Simulation summary

compound; symmetry; case; theory; remark; result
TiSn₂V₃(PO₄)₆; P1; 119Sn Mössbauer parameters; DFT (r2SCAN); -; mean isomer shift δ with respect to CaSnO₃ or SnO₂ 3.77 mm/s
Ta3Mo2Cr; Cmmm; -; DFT (r2SCAN); -; "tantalum 5d density of states at the Fermi energy per eV per tantalum atom 0.43; molybdenum 4d density of states at the Fermi energy per eV per molybdenum atom 0.59; chromium 3d density of states at the Fermi energy per eV per chromium atom 0.97"
Ni₁₁Ir; P3̄m1; double counting: fixed, bands: r2scan, kelvin: 600; r²SCAN+DMFT at 600 K with a fixed double counting, paramagnetic; -; "paramagnetic DMFT band gap 0.0 eV; max. local √⟨m_z²⟩ (DMFT) 1.03 μ_B"
Rb₃La₂PmSe₆; C2/m; -; hybrid DFT (HSE06); 4f levels left out; theoretical minimum direct band gap 3.17 eV
Ti3N; R-3c; -; DFT (r2SCAN); -; "elastic tensor component C11 282 GPa; elastic tensor component C12 109 GPa; elastic tensor component C13 104 GPa; elastic tensor component C33 302 GPa; elastic tensor component C44 90.8 GPa; elastic tensor component C14 -21.9 GPa"
amorphous Sn–Ga–O (24.6 at.% Sn, 10.5 at.% Ga and 64.9 at.% O); -; -; r²SCAN+rVV10; a learned potential made the glass; "mass density (ρ) 6.225 g/cm^3; Young's modulus (Y) 119.122 GPa; ⟨CN_cation⟩ 5.522; mean bond distance 2.024 angstrom; formation energy -1.798 eV atom⁻¹"
CaCuP₂O₇; P2₁/c; -; hybrid DFT (HSE06); -; theoretical minimum direct band gap 4.30 eV
HfTi₂SiC₄; P3m1; (0001) biaxial strain, ε_∥ = +1.6%, ε_⊥ = 0; DFT (r2SCAN); -; minimum optical phonon frequency ω_min at the Γ point (imaginary modes negative) 81.81 1/cm
LaBi₂O₄Br; P4/mmm; -; vdW-DF3-opt1; -; theoretical minimum direct band gap 1.550 eV
Ca₂Rh₅ZnB₂; P4/mbm; -; DFT (r2SCAN); -; "magnitude of e²qQ/h at the Zn site 2.60 MHz; max. NQR freq. (Zn) 0.779 MHz; main component V_zz of the EFG tensor at B 0.28 ×10²¹ V/m²; asymmetry parameter of the electric field gradient at B 0.42; magnitude of e²qQ/h at the B site 0.270 MHz; max. NQR freq. (B) 0.139 MHz"
silicon (Si); -; pair made of S on a lattice site and Zn on a lattice site; hybrid DFT (HSE06); at or just beyond a band edge in HSE06; "charge-state transition level (0/-) referenced to the VBM 1.24 eV; charge-state transition level (0/-) under the CBM -0.10 eV"
Rb₃MnCl₅; I4/mcm; -; hybrid DFT (HSE06); -; theoretical E_gap 5.69 eV
V2Fe2Co; Cmcm; -; r²SCAN with spin–orbit coupling; -; "m_L(Co) with spins along the a direction 0.055 μ_B; orbital magnetic moment of cobalt with spins along the b axis 0.052 μ_B"
CaTi₂O₅; Pbam; antisite Ti on the Ca sublattice; r²SCAN with HSE06 band edges; further charges may be stable; "ZPL (e⁻ capture at q = +3) 3.19 eV; lattice relaxation energy for electron capture by the +3 charge state 1.31 eV; ⟨ħω⟩ (e⁻ capture, initial q = +3) 59 meV; S (Huang–Rhys, lower bound) for e⁻ capture at q = +3 22.1; classical electron capture barrier for charge state +3 0.68 eV; PL band maximum ħω_max for radiative capture of a CBM electron in charge state +3 1.88 eV"
kaolinite (H₄Al₂Si₂O₉); -; 2D form, 2 monolayers; HSE06+D3; -; cleaving energy 0.83 J/m^2
Hf3NiPd3As4; Pm; -; DFT (r2SCAN); -; density of states at the Fermi energy 0.090 per eV per atom